We ran DFT-r2SCAN on Ca2Ag5F12 in P-1 and found that its elastic modulus c45 is 2.2 GPa, its elastic modulus c46 is 4.5 GPa and its elastic modulus c56 is 2.8 GPa.
We ran r2SCAN+rVV10 on YCl4 in C2/m and found that its elastic modulus c44 is 4.0 GPa, its elastic modulus c55 is 3.1 GPa, its elastic modulus c66 is 4.6 GPa, its elastic modulus c15 is -4.8 GPa, its elastic modulus c25 is -0.3 GPa and its elastic modulus c35 is 0.3 GPa.
We ran r2SCAN+rVV10 on Y6CS2 in C2/m and found that its elastic modulus c46 is 12.9 GPa.
We ran r2SCAN+rVV10 on ordered Rb0.5Na0.5ZnSb in P-3m1 and found that its elastic modulus c11 is 101 GPa, its elastic modulus c12 is 28.9 GPa, its elastic modulus c13 is 10.8 GPa, its elastic modulus c33 is 28.8 GPa, its elastic modulus c44 is 14.9 GPa and its elastic modulus c14 is 4.8 GPa.
When ZnP3 in Pmmn is calculated with DFT-r2SCAN, the elastic modulus c44 is 63.7 GPa, the elastic modulus c55 is 58.5 GPa and the elastic modulus c66 is 47.7 GPa.
When NiCu3 in Pm-3m is calculated with DFT-r2SCAN, the elastic modulus c11 is 216 GPa, the elastic modulus c12 is 161 GPa and the elastic modulus c44 is 95.8 GPa.
When iron cobaltite in Imma is calculated with r2SCAN+U, the elastic modulus c44 is 93.2 GPa, the elastic modulus c55 is 97.9 GPa and the elastic modulus c66 is 47.8 GPa.
When FeNiPd4 in C2/m is calculated with DFT-r2SCAN, the elastic modulus c44 is 83.9 GPa, the elastic modulus c55 is 85.1 GPa, the elastic modulus c66 is 45.4 GPa, the elastic modulus c15 is 11.1 GPa, the elastic modulus c25 is 18.0 GPa and the elastic modulus c35 is -15.6 GPa.
We ran DFT-r2SCAN on scandium disilicide in Cmcm and found that its elastic modulus c11 is 183 GPa, its elastic modulus c12 is 69.3 GPa, its elastic modulus c13 is 71.3 GPa, its elastic modulus c22 is 112 GPa, its elastic modulus c23 is 37.1 GPa and its elastic modulus c33 is 240 GPa.
When ThSe2I2 in C2/m is calculated with r2SCAN+rVV10, the elastic modulus c11 is 26.8 GPa, the elastic modulus c12 is 14.6 GPa, the elastic modulus c13 is 4.8 GPa, the elastic modulus c22 is 37.4 GPa, the elastic modulus c23 is 10.0 GPa and the elastic modulus c33 is 18.8 GPa.
When Sc6BiP2S3 in C2/m is calculated with DFT-r2SCAN, the elastic modulus c46 is -10.0 GPa.
We ran r2SCAN+rVV10 on C16H36Ag2N8O8 in P-1 and found that its elastic modulus c44 is 5.7 GPa, its elastic modulus c55 is 8.2 GPa, its elastic modulus c66 is 6.0 GPa, its elastic modulus c14 is 0.6 GPa, its elastic modulus c15 is -2.8 GPa and its elastic modulus c16 is 1.2 GPa.
When ordered Ba3BiSb0.5As0.5 in P2_1/c is calculated with r2SCAN+rVV10, the elastic modulus c11 is 34.4 GPa, the elastic modulus c12 is 22.6 GPa, the elastic modulus c13 is 17.3 GPa, the elastic modulus c22 is 52.4 GPa, the elastic modulus c23 is 17.4 GPa and the elastic modulus c33 is 30.2 GPa.
When HfGaSi in Cmcm is calculated with DFT-r2SCAN, the elastic modulus c44 is 83.5 GPa, the elastic modulus c55 is 139 GPa and the elastic modulus c66 is 95.0 GPa.
When SrCo2B2 in I4/mmm is calculated with DFT-r2SCAN, the elastic modulus c11 is 286 GPa, the elastic modulus c12 is 66.1 GPa, the elastic modulus c13 is 42.8 GPa, the elastic modulus c33 is 160 GPa, the elastic modulus c44 is 46.9 GPa and the elastic modulus c66 is 123 GPa.
We ran r2SCAN+rVV10 on Ag2Sn3Te4 in C2/m and found that its elastic modulus c44 is 17.0 GPa, its elastic modulus c55 is 25.1 GPa, its elastic modulus c66 is 47.4 GPa, its elastic modulus c15 is 8.7 GPa, its elastic modulus c25 is 11.5 GPa and its elastic modulus c35 is 0.2 GPa.